- hexagonal BiPO4 [P3121]: DFT-r2SCAN elastic stiffness C11 108 GPa, elastic stiffness C12 35.3 GPa, elastic stiffness C13 29.0 GPa, elastic stiffness C33 191 GPa, elastic stiffness C44 39.2 GPa, elastic stiffness C14 -6.8 GPa
- BaSr12Ag6 [Im-3]: DFT-r2SCAN elastic stiffness C11 30.2 GPa, elastic stiffness C12 8.9 GPa, elastic stiffness C44 6.0 GPa